Computed values

With DFT-r2SCAN, we obtain for Fe₂GaSi [P4/mmm, No. 123] a log moment slope with log volume of 2.57 and a hydrostatic bulk modulus of 234 GPa.

Calculations on Ba₃SSe₂ [P3̄m1, No. 164] (keeping the Pb₃SSe₂ lattice) with DFT-HSE06 yield a calculated smallest direct gap of 2.486 eV.

With DFT-HSE06, we obtain for Tl₂Ca₃Cl₈ [C2/m, No. 12] a calculated least direct gap of 5.65 eV, a calculated band gap with spin-orbit coupling of 5.26 eV and a calculated least direct gap with spin-orbit coupling of 5.27 eV.

With r2SCAN+SOC, we obtain for La₂H₅ [I4₁/amd, No. 141] (remark: The undoped crystal's own electrons and holes change the coefficient by 10 μV/K or more up to 10²¹ per cm³ at 300 K, up to 10²¹ at 600 K and up to 10²¹ at 900 K, and the second set's often at heavier doping and lower temperature too. Those values, of which some even have their sign reversed, hang on the overlap, and on giving electrons and holes the same relaxation time. r2SCAN can close a real gap. HSE06 gives these bands no gap) a undoped Seebeck coefficient (300 K) of -6 μV/K, a undoped Seebeck coefficient (600 K) of -12 μV/K and a undoped Seebeck coefficient (900 K) of -15 μV/K.

Calculations on Al4TeSeS2 [P1] with HSE06+D3 yield a density of 3.073 g/cm³, a mean distance to the nearest neighbour of 2.379 Å, a lattice constant a of 7.435 Å, a lattice constant b of 7.441 Å, a lattice constant c of 8.911 Å and a mean distance from the Al site to its 4 nearest neighbours of 2.465 Å.

With rVV10, we obtain for HfMoS₃Te [P3m1, No. 156] (P = 0.5 GPa) a lowest optical phonon at the zone centre (negative if imaginary) of 21.95 cm⁻¹.

Calculations on Rb2MgTiS4 [I-4] with r2SCAN+rVV10 yield a calculated least direct gap of 2.71 eV.

With HSE06+D3, we obtain for HgI2-type ZnCl₂ a calculated least direct gap of 5.38 eV, a density of 3.18 g/cm³ and an energy above competing phases of -793 meV/atom. Experimentally, it has a density of 3.09 g/cm³ (β, calculated from lattice parameters).

Calculations on CsKZrCl6 [P-31c] with r2SCAN+rVV10 yield a quadrupole coupling size (K) of 1.52 MHz, a highest NQR line (K) of 0.759 MHz, a field gradient Vzz (Zr) of -0.20 ×10²¹ V/m², a field gradient's asymmetry (Zr) of 0.00, a quadrupole coupling size (Zr) of 0.855 MHz and a highest NQR line (Zr) of 0.257 MHz.

With r2SCAN+U, we obtain for Ge2MoO6 [C2/c] an electron effective mass of 4.10 m_e.

With r2SCAN with HSE06 band edges, we obtain for Zr on Y's site in YSc3O6 [Ia-3] a unpaired electrons (charge +1) of 0.00, a unpaired electrons (charge 0) of 1 and a unpaired electrons (charge -1) of 0.00.

With DFT-r2SCAN, we obtain for LaMg₂Ge₂ [I4/mmm, No. 139] an electrons per atom (filled shells, La 5d) of 2.3, a band centre from the Fermi level (filled shells, La 5d) of -2.12 eV, an electrons per atom (filled shells, La 4f) of 0.2, a band centre from the Fermi level (filled shells, La 4f) of -1.37 eV, an electrons per atom (filled shells, Ge 4s) of 1.5 and a band centre from the Fermi level (filled shells, Ge 4s) of -8.62 eV.

Calculations on SrSb₂O₄ [C2/m, No. 12] with r2SCAN+rVV10 yield an elastic constant (C46) of -2.4 GPa.

With DFT-r2SCAN, we obtain for Y3Zr3IrTe2 [P-62m] a volume of 24.5 Å³/atom.

With rev-vdW-DF2, we obtain for YOCl [R-3m] a hole mass (harmonic mean over directions) of 2.015 m_e, a shear modulus (Hill average) of 20.99 GPa, a Young's modulus (Hill average) of 53.90 GPa, an elastic constant C11 of 129.1 GPa and an elastic constant C12 of 45.66 GPa.

Calculations on Sn₂TiTe₆ [P3̄m1, No. 164] with rVV10 (remark: without LO-TO splitting) yield a highest zone-center phonon of 213 cm-1.

With DFT-r2SCAN, we obtain for SrCa₃La₂Sb₂O₁₂ [P1, No. 1] a field gradient Vzz (Sr) of -4.79 ×10²¹ V/m², a field gradient's asymmetry (Sr) of 0.22, a quadrupole coupling size (Sr) of 35.3 MHz and a highest NQR line (Sr) of 5.87 MHz.

Calculations on BaNiZn₃ [Pm3̄m, No. 221] with DFT-r2SCAN yield a permittivity at 633 nm (ε1) of 17 and a permittivity at 633 nm (ε2) of 17.

With r2SCAN+rVV10, we obtain for IrSF [R3m, No. 160] an electrons per atom (filled shells, Ir 5d) of 7.5, a band centre from the valence band top (filled shells, Ir 5d) of -2.83 eV, an electrons per atom (filled shells, S 3p) of 4.0, a band centre from the valence band top (filled shells, S 3p) of -4.94 eV, an electrons per atom (filled shells, F 2p) of 5.6 and a band centre from the valence band top (filled shells, F 2p) of -5.73 eV.

With r2SCAN+rVV10, we obtain for WO₃(001) with a HfRu(100) overlayer a shortest distance across of 1.97 Å and an interface dipole of -1.94 eV.

With r2SCAN+rVV10, we obtain for Ca₄BiSbN [I4mm, No. 107] a calculated band gap of 0.00 eV.

Calculations on electrons in ScAl2F9 [P-3m1] with r2SCAN+SOC (remark: The electrons are so heavy that they may hop rather than move in bands, which the calculation assumes) yield a highest power factor over relaxation time (300 K) of 7.4 ×10¹⁰ W/(m K² s), a highest power factor over relaxation time (600 K) of 5.8 ×10¹⁰ W/(m K² s) and a highest power factor over relaxation time (900 K) of 4.4 ×10¹⁰ W/(m K² s).

Calculations on Pd₂Au₃ [C2/c, No. 15] with DFT-r2SCAN yield a density of 16.25 g/cm³, a cohesive energy of 3.80 eV/atom and a states at Fermi level of 0.291 per eV per atom.

Calculations on FeCoIrAl [F4̄3m, No. 216] with DFT-r2SCAN yield a states at the Fermi level per eV per atom of its element (Fe 3d) of 0.048, a states at the Fermi level per eV per atom of its element (Co 3d) of 0.093, a states at the Fermi level per eV per atom of its element (Ir 5d) of 0.18 and a states at the Fermi level per eV per atom of its element (Al 3p) of 0.14.

Calculations on La₁₂Co₆Au [Im3̄, No. 204] with DFT-r2SCAN yield a field gradient Vzz (La) of -8.81 ×10²¹ V/m², a field gradient's asymmetry (La) of 0.46, a quadrupole coupling size (La) of 43.9 MHz, a highest NQR line (La) of 9.20 MHz, a field gradient Vzz (Co) of -3.21 ×10²¹ V/m² and a field gradient's asymmetry (Co) of 0.22.

With r2SCAN+SOC, we obtain for free holes in Al₂Se₅ [C2/m, No. 12] a Seebeck coefficient at 300 K (doping 1e+18 per cm³) of 492 μV/K, a Seebeck coefficient at 300 K (doping 1e+19 per cm³) of 297 μV/K, a Seebeck coefficient at 300 K (doping 1e+20 per cm³) of 132 μV/K and a Seebeck coefficient at 300 K (doping 1e+21 per cm³) of 56 μV/K.

With DFT-r2SCAN, we obtain for MgScCu₂ [P6₃/mmc, No. 194] a density of states within about 0.2 eV of the Fermi level of 0.673 states/eV per atom.

Calculations on half-Heusler ZrPtSn (under uniaxial strain of -1.5% in the [001] direction) with PET-OMAD-S (machine-learned potential) yield a lowest optical phonon at the zone centre (negative if imaginary) of 166.0 cm⁻¹.

Calculations on electrons in Ag2AlBO4 [I-4] with HSE06+SOC yield a Seebeck coefficient at 600 K (doping 1e+18 per cm³) of -469 μV/K, a Seebeck coefficient at 600 K (doping 1e+19 per cm³) of -274 μV/K and a Seebeck coefficient at 600 K (doping 1e+20 per cm³) of -107 μV/K.

Calculations on BaSrAg2Sb2 [P-3m1] with r2SCAN+rVV10 yield a hole mass (in the ab plane) of 0.11 m_e and a hole mass (along c) of 0.58 m_e.

With DFT-r2SCAN, we obtain for Ba₂PbIrO₆ [C2/m, No. 12] a largest spin moment within a sphere of 1.16 μB.

With DFT-PBEsol, we obtain for MgSc₂CAs [P4/mmm, No. 123] a lowest optical phonon at the zone centre (negative if imaginary) of 107.3 cm⁻¹.